r2SCAN meta-GGA predicts that DyPdPb in P-62m has an E_f of -0.82 eV/atom.
r2SCAN meta-GGA predicts that Ca2RhO3 in Immm has a spontaneous magnetization of 0.15 T and a spin polarisation P(EF) of -73 %.
r2SCAN meta-GGA gives Hf5CrSb2 in I4/mcm a width of the photon-energy interval showing hyperbolic behaviour of 0.00 eV, a chroma √(a*² + b*²) of 2, a lightness index L* of 75, an a* (redness/greenness) of 2, a CIELAB b* of 0.0 and a minimum ħω_p over polarizations of 1.57 eV.
r2SCAN meta-GGA predicts that the (101) surface of Cr4Al in I4/m has a γ_surf of 2.44 J/m^2.